compound, space group, system, functional, remark, substitutional energy [eV]
trigonal Al3FeLa3Si2, P31m, "Si-site As, 1 of 6 replaced", r2SCAN, -, -1.46
TaOCl2Br, C2/m, "S substituting for Cl (2-fold site), 1 in 12", r2SCAN+rVV10, -, 2.38
orthorhombic Sc4Sb3Se, Pmm2, "Se-site S, 1 of 4 replaced", r2SCAN+SOC, doubtful: it includes the strain energy of another functional's geometry, -0.12
cubic zirconium vanadate, Pa-3, "O-site Br (next to 1 V), 1 of 28 replaced", MS1, doubtful: it includes the strain energy of another functional's geometry, 2.62